Calculations on F6 K4 Mn1 in R-3c, rhombohedral with r2SCAN+U (remark: the magnetic order is undecided) yield a net magnetic moment μ of 0.45 μB per atom.
Calculations on Co2 Fe5 Ni1 in Cmm2, orthorhombic ([100] axis strained by +2%, remaining dimensions unchanged) with PBEsol yield a net magnetic moment μ of 2.03 μB per atom.
With r2SCAN, we obtain for Mg6 Sc1 Zr1 in P4/mmm, tetragonal a net magnetic moment μ of 0.00 μB per atom.
With r2SCAN+rVV10, we obtain for Al2 Pb1 S4 in Cccm, orthorhombic a net magnetic moment μ of 0.00 μB per atom.
With r2SCAN, we obtain for La4 O1 Zn2 in I4/mmm, tetragonal a net magnetic moment μ of 0.00 μB per atom.
Calculations on Ca1 F6 Na2 Ni1 in P2_1/c, monoclinic with r2SCAN+U yield a net magnetic moment μ of 0.20 μB per atom.
With r2SCAN, we obtain for Ba1 O4 Yb2 in Pnma, orthorhombic a net magnetic moment μ of 0.29 μB per atom.
Calculations on (NH4)2Co[B6O7(OH)6]2·4H2O in P-1, triclinic with r2SCAN+U+rVV10 yield a net magnetic moment μ of 0.04 μB per atom.
With r2SCAN+rVV10, we obtain for Ag5 Ca2 Zn5 in Pmmm, orthorhombic a net magnetic moment μ of 0.00 μB per atom.
Calculations on V5Fe4P4 in I4/m with r2SCAN yield a net magnetic moment μ of 0.91 μB per atom.
With r2SCAN+rVV10, we obtain for Cs2KPtO2 in Pnnm a net magnetic moment μ of 0.17 μB per atom.
With HSE06, we obtain for Al1 Ga3 N4 in I-42m, tetragonal a net magnetic moment μ of 0.00 μB per atom.
With r2SCAN+U, we obtain for Ni1 O9 P3 in Pccn, orthorhombic a net magnetic moment μ of 0.00 μB per atom.
With r2SCAN, we obtain for Fe2 Ge1 Ta1 in Fm-3m, cubic a net magnetic moment μ of 0.00 μB per atom.
Calculations on Pt2Si in P-62m with r2SCAN yield a net magnetic moment μ of 0.00 μB per atom.
With r2SCAN+rVV10, we obtain for Ag3 P1 Se4 in Pmn2_1, orthorhombic a net magnetic moment μ of 0.00 μB per atom.